Calculated properties

| Crystal | Space group | Functional | Remark | net magnetic moment μ [μB per atom] |
|---|---|---|---|---|
| orthorhombic CuSi6P3 | Imm2 | DFT-r2SCAN | - | 0.00 |
| hexagonal Sc3Mg | P63/mmc | DFT-PBEsol | the magnetic order is undecided | 0.16 |
| monoclinic Li4CoRuO6 | C2 | r2SCAN+U | - | 0.00 |
| rhombohedral BiMnS2I | R3m | r2SCAN+rVV10 | - | 0.00 |
| monoclinic TiNbS4 | C2/m | r2SCAN+rVV10 | - | 0.00 |
| rhombohedral SnAs2O7 | R-3 | r2SCAN+rVV10 | - | 0.00 |
| trigonal Mg4Sb2O9 | P-3c1 | DFT-r2SCAN | - | 0.00 |
| tetragonal Ni5PtZn2 | P-4m2 | DFT-r2SCAN | - | 0.39 |
| monoclinic Cs2K4Fe2O5 | C2/m | DFT-PBE | - | 0.00 |
| tetragonal Pb2TiRuO6 | I4/m | DFT-PBEsol | - | 0.20 |
| B2 AuCd | Pm-3m | DFT-r2SCAN | - | 0.00 |
| hexagonal MnIr | P63/mmc | DFT-PBE | - | 0.00 |
| rhombohedral K2Ni2PtO6 | R3 | DFT-r2SCAN | - | 0.00 |
| monoclinic FeNiAs2 | P21/m | DFT-r2SCAN | - | 0.00 |
| La3As2Te | P-3m1 | DFT-r2SCAN | - | 0.00 |
| trigonal AcAlSiH | P3m1 | DFT-r2SCAN | - | 0.00 |
| demicheleite-(Cl) (bismuth thiochloride) | - | r2SCAN+D3 | - | 0.00 |
| rhombohedral Nb6Ni7 | R-3m | DFT-PBE | - | 0.00 |
| orthorhombic GeF2 (germanium(II) fluoride) | Pnma | DFT-r2SCAN | - | 0.00 |
| tetragonal Ni2PtAl3 | P4/mmm | DFT-r2SCAN | - | 0.00 |
| rhombohedral Ag2PdCl6 | R-3 | DFT (LDA) | - | 0.00 |
| monoclinic Ag2SnTe2 | P2/c | r2SCAN+rVV10 | - | 0.00 |
| orthorhombic Li2MnOS | Imma | DFT-r2SCAN | - | 0.00 |
| Cs2SnGeBr6 | R3m | r2SCAN+rVV10 | - | 0.00 |